Simulation summary

When Ta<sub>3</sub>Ni<sub>4</sub> in I4/mmm, tetragonal is calculated with PBEsol, the unit cell volume (Z = 2) is 189.3 Å³.

When vacancy-ordered double perovskite Rb<sub>2</sub>TeBr<sub>6</sub> is calculated with PBE, the unit cell volume is 1364 Å³, the number of atoms in the cell is 36 and the volume per atom is 37.90 Å³.

When Ni3Cu2Ga in C2/m is calculated with HSE06 (remark: doubtful), the conventional cell volume is 136.2 Å³ and the number of formula units Z is 2.

When double perovskite Nd<sub>2</sub>MgTiO<sub>6</sub> is calculated with r2SCAN, the conventional cell volume (20 atoms) is 238.6 Å³ and the volume per atom is 11.93 Å³.

We ran HSE06 on Y5ScN6 in C2/m and found that its volume of the unit cell is 336.2 Å³ and its number of formula units Z is 2.

We ran r²SCAN-L on In4Cu4BiSb3 in P-43m and found that its unit cell volume is 276.1 Å³, its number of atoms in the cell is 12 and its volume per atom is 23.01 Å³.

When BaS<sub>2</sub> in Cmmm, orthorhombic is calculated with PET-MAD-S 1.6 (machine-learned potential), the unit-cell volume (Z = 2) is 180.0 Å³ and the volume per atom is 30.01 Å³.

We ran SOGGA on CdHg<sub>2</sub>STe<sub>2</sub> in C222, orthorhombic and found that its volume of the unit cell is 328.0 Å³ and its number of atoms in the cell is 12.

When L12 MnPd<sub>3</sub> in Pm-3m, cubic is calculated with PBEsol, the conventional cell volume is 57.37 Å³ and the number of formula units Z is 1.

We ran r2SCAN on TiNiAl in Cmcm, orthorhombic and found that its cell volume (24 atoms) is 331.0 Å³.

We ran r2SCAN on La2PtAl in Amm2 and found that its unit cell volume is 217.4 Å³ and its number of atoms in the cell is 8.

When KNa<sub>2</sub>BN<sub>2</sub> in I4/mmm, tetragonal is calculated with rev-vdW-DF2, the unit cell volume is 182.9 Å³, the number of formula units Z is 2 and the volume per atom is 15.24 Å³.

When BaAl<sub>4</sub> in I4/mmm, tetragonal is calculated with PBEsol, the unit cell volume is 229.2 Å³ and the number of formula units Z is 2.

When Ca4AlAsS4 in P3m1 is calculated with r2SCAN, the unit-cell volume (10 atoms) is 232.0 Å³.

When Ta<sub>2</sub>Ru<sub>3</sub>In in P4/mmm, tetragonal is calculated with r2SCAN, the cell volume V is 95.88 Å³ and the number of formula units Z is 1.

We ran PBEsol on CsCl-type ZrRh and found that its unit cell volume (Z = 1) is 34.44 Å³ and its volume per atom is 17.22 Å³.

When In<sub>2</sub>SnS in I-42d, tetragonal is calculated with r2SCAN, the cell volume V (Z = 4) is 497.4 Å³.

We ran TM on SrPdAs in P6<sub>3</sub>/mmc, hexagonal and found that its volume of the conventional unit cell (6 atoms) is 139.4 Å³.

We ran r²SCAN+D3 on orthorhombic Sb2Se3 in Pnma and found that its volume of the unit cell (20 atoms) is 554.6 Å³.

We ran r²SCAN+rVV10 on Rb<sub>2</sub>TaSBr<sub>5</sub> in I4mm, tetragonal and found that its volume of the conventional unit cell is 560.2 Å³ and its number of atoms in the cell is 18.

We ran r2SCAN on LiAmF4 in I41/a and found that its unit cell volume (24 atoms) is 313.2 Å³ and its volume per atom is 13.05 Å³.

We ran HISS+SOC on MgZrCuAg in F-43m, cubic and found that its unit cell volume (16 atoms) is 283.5 Å³.

We ran r2SCAN on PdIrVO<sub>6</sub> in P-31c, trigonal and found that its unit-cell volume (18 atoms) is 184.0 Å³.

We ran LDA on TiNb<sub>4</sub> in R-3m, rhombohedral and found that its unit cell volume (hexagonal axes) is 256.6 Å³, its number of formula units Z is 3 and its volume per atom is 17.11 Å³.